DFT results

According to GGA-PBEsol, NiPdYBaO₅ (P4mm, No. 99) has a volume of the unit cell (Z = 1) of 113.6 Å³. According to r²SCAN+U, Ni₁₅Te₁₂O₃₄Cl₁₀ (P1̄, No. 2) has a volume of the unit cell of 1066 Å³ and a number of atoms in the cell of 71. According to GGA-PBEsol, CuTe (P63mc) has a volume of the unit cell of 289.8 Å³ and a number of atoms in the cell of 12. At the GGA-PBE level, LiCl (P63mc) shows a volume of the unit cell of 83.65 Å³, a number of atoms in the cell of 4 and a volume per atom of 20.91 Å³. According to MACE-MPA-0 (machine-learned potential), CdZnTe2 (Pmn21) has a volume of the unit cell of 265.3 Å³ and a number of atoms in the cell of 8. At the PET-OMat-S (machine-learned potential) level, ZrLaNaO₄ (P4/nmm, No. 129) shows a volume of the unit cell of 214.6 Å³ and a number of atoms in the cell of 14. According to r²SCAN, Sn₂Hg₂Ba (P4₂/mnm, No. 136) has a volume of the unit cell of 598.6 Å³ and a number of formula units Z of 4. At the BEEF-vdW level, lead orthogermanate (I4/mmm, No. 139) shows a volume of the unit cell of 200.4 Å³ and a number of atoms in the cell of 14. At the r²SCAN level, PbSbS₂Br (C2/m, No. 12) shows a volume of the unit cell of 581.0 Å³, a number of formula units Z of 4 and a volume per atom of 29.05 Å³. According to r²SCAN, SnPO₄ (C2/m, No. 12) has a volume of the unit cell (24 atoms) of 320.9 Å³. At the GGA-PBEsol level, Pt3Zn3Sb2 (Pmm2) shows a volume of the unit cell (Z = 1) of 135.5 Å³. At the GGA-PBEsol level, Al₂Ga₂In₂Sb₅As (Pm, No. 6) shows a volume of the unit cell (12 atoms) of 356.3 Å³ and a volume per atom of 29.70 Å³.